Formula, Space group, Method, Result
gadolinium lutetium oxide (GdLu7O12), I212121, DFT-r2SCAN, magnetic moment at the Gd site 6.84 Bohr magnetons
Sc12In3Ga intermetallic, P4/mmm, DFT-r2SCAN, magnetic moment at the Ga site -0.09 Bohr magnetons
Cu2MnTeO6, R3, r2SCAN+U, magnetic moment at the Mn site 4.15 Bohr magnetons
cerium yttrium bromide (CeYBr5), P21/m, r2SCAN+rVV10, magnetic moment at the Ce site 1.30 Bohr magnetons; magnetic moment at the Y site 0.17 Bohr magnetons
LaYCuZn intermetallic, P4mm, DFT-r2SCAN, magnetic moment at the La site 0.08 Bohr magnetons
iron nickel phosphide (FeNiP), P4/nmm, DFT-r2SCAN, magnetic moment at the Fe site 1.81 Bohr magnetons; magnetic moment at the Ni site -0.48 Bohr magnetons; magnetic moment at the P site -0.10 Bohr magnetons
Ag2NpO2(PO4)2, C2/m, DFT-r2SCAN, magnetic moment at the Ag site 0.49 Bohr magnetons; magnetic moment at the Np site -0.79 Bohr magnetons
FeNiGa2, P4/mmm, DFT-r2SCAN, magnetic moment at the Fe site 2.62 Bohr magnetons; magnetic moment at the Ni site -0.12 Bohr magnetons; magnetic moment at the Ga site -0.04 Bohr magnetons